We ran r2SCAN meta-GGA on BaInPdSn2 [I4mm] and found that its EFG tensor eigenvalue Vzz for Ba is 2.20 ×10²¹ V/m², its barium electric field gradient (EFG) asymmetry parameter is 0.00, its Ba quadrupolar coupling magnitude is 12.5 MHz, its highest nuclear quadrupole resonance frequency of barium is 6.27 MHz, its EFG tensor eigenvalue Vzz for Pd is -1.04 ×10²¹ V/m² and its palladium electric field gradient (EFG) asymmetry parameter is 0.00.